First-principles data

We ran r²SCAN+rVV10 on Sc$_{5}$Bi$_{4}$Se [I4/mmm, tetragonal] and found that its energy above the hull (EAH) is 40 meV atom⁻¹, its cohesive energy (E$_{coh}$) is 4.42 eV atom⁻¹, its DOS(E$_{F}$) is 0.28 per eV per atom, its Sommerfeld parameter γ from the bare DOS at E$_{F}$ is 6.6 mJ/(mol K²), its theoretical density is 7.42 g/cm³ and its ΔH$_{f}$ (incl. SOC) is -1.009 eV atom⁻¹.
We ran r2SCAN on Sr2Ni15Cu2 [R-3m] and found that its energy above the hull (EAH) is 44 meV atom⁻¹, its cohesive energy (E$_{coh}$) is 4.25 eV atom⁻¹, its DOS(E$_{F}$) is 0.97 per eV per atom, its Sommerfeld parameter γ from the bare DOS at E$_{F}$ is 43.5 mJ/(mol K²) and its theoretical density is 8.01 g/cm³.
When CuGeO3 [R-3] is calculated with r2SCAN, the constant-volume heat capacity at 50 K is 16.5 J/(mol K), the constant-volume heat capacity at 100 K is 40.5 J/(mol K), the constant-volume heat capacity at 200 K is 72.0 J/(mol K), the constant-volume heat capacity at 298 K is 90.5 J/(mol K), the constant-volume heat capacity at 600 K is 113.0 J/(mol K) and the constant-volume heat capacity at 1000 K is 120.0 J/(mol K).
When AuInS [P2$_{1}$/c, monoclinic] is calculated with r2SCAN, the S$_{vib}$ at 50 K is 20.1 J/(mol K), the S$_{vib}$ at 100 K is 47.1 J/(mol K), the S$_{vib}$ at 200 K is 87.6 J/(mol K), the S$_{vib}$ at 298 K is 114.9 J/(mol K), the S$_{vib}$ at 600 K is 165.6 J/(mol K) and the S$_{vib}$ at 1000 K is 203.4 J/(mol K).
When scheelite-type potassium pertechnetate (KTcO4) is calculated with r2SCAN, the S$_{vib}$ at 50 K is 21.6 J/(mol K), the S$_{vib}$ at 100 K is 58.2 J/(mol K), the S$_{vib}$ at 200 K is 116.4 J/(mol K), the S$_{vib}$ at 298 K is 158.4 J/(mol K), the S$_{vib}$ at 600 K is 246.6 J/(mol K) and the S$_{vib}$ at 1000 K is 318.0 J/(mol K). Experimentally, it has a standard entropy of 164.78 J/(mol K) (298 K).
When Ru$_{2}$Te$_{3}$ [R-3, rhombohedral] is calculated with PBEsol+DMFT, the Sommerfeld constant is 9.350 mJ/(mol K²).
When amorphous tantalum silicon hafnium oxide (Si/(Ta+Si+Hf) = 0.31, Hf/(Ta+Si+Hf) = 0.25) is calculated with r²SCAN+rVV10 (remark: a learned potential made the glass), the phonon entropy at 300 K is 2.25 k_B per atom and the zero point energy E$_{ZP}$ is 80.2 meV atom⁻¹.
We ran r²SCAN+rVV10 on AgCuAl$_{2}$Te$_{4}$ [I-42m, tetragonal] and found that its constant-volume heat capacity at 50 K is 80.8 J/(mol K), its constant-volume heat capacity at 100 K is 135.2 J/(mol K), its constant-volume heat capacity at 200 K is 176.0 J/(mol K), its constant-volume heat capacity at 298 K is 188.0 J/(mol K), its constant-volume heat capacity at 600 K is 196.8 J/(mol K) and its constant-volume heat capacity at 1000 K is 198.4 J/(mol K).
When Ti$_{4}$PdCu [Cmmm, orthorhombic] is calculated with r2SCAN, the energy above the hull (EAH) is 10 meV atom⁻¹, the cohesive energy (E$_{coh}$) is 4.73 eV atom⁻¹, the DOS(E$_{F}$) is 0.60 per eV per atom, the Sommerfeld parameter γ from the bare DOS at E$_{F}$ is 8.46 mJ/(mol K²) and the theoretical density is 6.39 g/cm³.
We ran r2SCAN on Ca2PdAg [P4/mmm] and found that its energy above the hull (EAH) is 24 meV atom⁻¹, its cohesive energy (E$_{coh}$) is 3.27 eV atom⁻¹, its DOS(E$_{F}$) is 0.41 per eV per atom, its Sommerfeld parameter γ from the bare DOS at E$_{F}$ is 3.92 mJ/(mol K²) and its theoretical density is 5.25 g/cm³.
We ran r2SCAN on Rh5Ir3 [Pmm2] and found that its energy above the hull (EAH) is 9 meV atom⁻¹, its cohesive energy (E$_{coh}$) is 6.09 eV atom⁻¹, its DOS(E$_{F}$) is 1.09 per eV per atom, its Sommerfeld parameter γ from the bare DOS at E$_{F}$ is 20.64 mJ/(mol K²), its theoretical density is 16.29 g/cm³ and its ΔH$_{f}$ (incl. SOC) is -0.025 eV atom⁻¹.
We ran r2SCAN on BaMgIn [Imm2, orthorhombic] and found that its energy above the hull (EAH) is 33 meV atom⁻¹, its cohesive energy (E$_{coh}$) is 2.45 eV atom⁻¹, its DOS(E$_{F}$) is 0.54 per eV per atom, its Sommerfeld parameter γ from the bare DOS at E$_{F}$ is 3.81 mJ/(mol K²) and its theoretical density is 4.52 g/cm³.
When hydronium nitrate ((H3O)NO3) [Pna2$_{1}$, orthorhombic] is calculated with r²SCAN+rVV10, the S$_{vib}$ at 50 K is 11.2 J/(mol K), the S$_{vib}$ at 100 K is 35.2 J/(mol K), the S$_{vib}$ at 200 K is 75.2 J/(mol K), the S$_{vib}$ at 298 K is 106.4 J/(mol K), the S$_{vib}$ at 600 K is 184.0 J/(mol K) and the S$_{vib}$ at 1000 K is 260.0 J/(mol K).
We ran r²SCAN+rVV10 on Ba$_{3}$Ag$_{2}$Bi$_{4}$ [C2/m, monoclinic] and found that its energy above the hull (EAH) is 68 meV atom⁻¹, its cohesive energy (E$_{coh}$) is 3.31 eV atom⁻¹, its DOS(E$_{F}$) is 0.08 per eV per atom, its Sommerfeld parameter γ from the bare DOS at E$_{F}$ is 1.80 mJ/(mol K²), its theoretical density is 7.99 g/cm³ and its ΔH$_{f}$ (incl. SOC) is -0.729 eV atom⁻¹.
We ran r2SCAN on CaCo$_{6}$Sb$_{4}$ [P-6m2, hexagonal] and found that its energy above the hull (EAH) is 241 meV atom⁻¹, its cohesive energy (E$_{coh}$) is 3.70 eV atom⁻¹, its DOS(E$_{F}$) is 0.37 per eV per atom, its Sommerfeld parameter γ from the bare DOS at E$_{F}$ is 9.5 mJ/(mol K²), its theoretical density is 8.09 g/cm³ and its ΔH$_{f}$ (incl. SOC) is -0.008 eV atom⁻¹.
When a-Se-Ge-In (22 at.% Ge and 13 at.% In, balance Se) is calculated with r²SCAN+rVV10 (remark: a learned potential made the glass), the phonon entropy at 300 K is 4.87 k_B per atom and the zero point energy E$_{ZP}$ is 27.0 meV atom⁻¹.